At the SOGGA level, CaIrAl4Si2 in #123 shows a unit-cell volume of 141.6 Å³ and a number of atoms in the cell of 8.